First-principles data

Calculations on Zn3Mg2Se5 (I-4m2) with WC yield a hole effective mass mh* harmonically averaged over directions of 0.332 m0.
With r2SCAN, we obtain for the (10-10) surface of TiVGaN (P-3m1) a specific surface energy of 1.7 J m-2.
Calculations on the (11-20) Al3CuIr2Ru2 surface (R-3m) (slab thickness = 8.4 Å) with r2SCAN yield a specific surface energy of 2.4 J m-2.
With r2SCAN, we obtain for Sr2ZnIn2 (Amm2) a ρλ product along the least favorable axis of 24.8 ×10⁻¹⁶ Ω m².